We ran r2SCAN on monoclinic Li$_{10}$Hf$_{2}$MoN$_{8}$ (#11) and found that its total magnetic moment is 0.00 μB per formula unit. When orthorhombic CaCe$_{3}$Se$_{4}$ (#65) is calculated with r2SCAN (remark: another spin order may be lower), the magnetic moment per formula unit is 3.34 μB. We ran PBEsol on Re3Mn3In2C2 (P4mm) (remark: not the ground state) and found that its total magnetic moment is 6.50 μB per formula unit. We ran HSE06 on rhombohedral PbTi(BO$_{3}$)$_{2}$ (#148) and found that its total magnetic moment is 0.00 μB/formula unit. We ran r2SCAN on KInTe (Pnma) and found that its net magnetic moment is 0.00 μB per formula unit. When LaYOs4 (F-43m) is calculated with r2SCAN, the total magnetic moment per formula unit is 0.00 Bohr magnetons. When La3S4 (I-43d) is calculated with LAK, the magnetic moment per formula unit is 0.70 μB. We ran HSE06 on Rb3IO5 (Cmcm) and found that its net moment is 0.00 μB/formula unit. We ran r2SCAN on tetragonal ScRuMoO$_{6}$ (#113) (remark: the magnetic order is undecided) and found that its total spin moment is 1.00 μB/formula unit. We ran WC on CaCu5-type YNi$_{5}$ and found that its magnetic moment per formula unit is 1.4 μB. We ran r²SCAN+SOC on CeFe2Al3 (P6/mmm, hexagonal) (remark: doubtful) and found that its total magnetic moment is 0.01 μB per formula unit. We ran LDA on tetragonal Fe$_{3}$CoPd$_{3}$ (#107) (remark: another spin order may be lower) and found that its total magnetic moment is 10.76 μB per formula unit. We ran r2SCAN on trigonal CaAl$_{2}$Si$_{2}$ (#164) and found that its magnetic moment is 0.00 μB/formula unit. When rhombohedral ZrTa$_{2}$O$_{7}$ (#166) is calculated with r²SCAN+rVV10, the total magnetic moment is 0.00 μB per formula unit. We ran HSE06 on trigonal BaNbRhO$_{6}$ (#149) (remark: another spin order may be lower) and found that its net magnetic moment is 2.00 μB/formula unit. We ran r2SCAN on TaMn3 (P3m1) and found that its magnetic moment is 0.00 μB/formula unit.